DFT results

Cs2LiNbO4 (space group Cmc21) by derived from the study of a defect (r2SCAN, against HSE06's band edges), and from the study of self-trapping (r2SCAN, with the carrier's self-interaction removed) => hole-to-proton replacement energy -1.40 eV